Simulation summary

Task: estimate the PET-OMat-S (machine-learned potential) result for HfTa2NbC3 (R3m).
Answer: unit cell volume (hexagonal axes) 271.5 Å³ and number of formula units Z 3